Calculated properties

crystal	symmetry	theory	⟨v_F²⟩^(1/2) [×10⁶ m/s]	ω_log [meV]	α²F(ω)/ω-weighted RMS phonon energy [meV]	product λ⟨ω²⟩ of electron-phonon coupling strength and mean-square phonon energy [meV²]	λ-weighted median phonon energy [meV]	highest phonon energy ħω_max [meV]
cubic Ga2Ni6Er3	Im-3m	r2SCAN	0.22	15	16	120	15	34
Hf2Zn	I4/mmm	PBEsol + spin-orbit coupling	0.43	12	14	88	12	22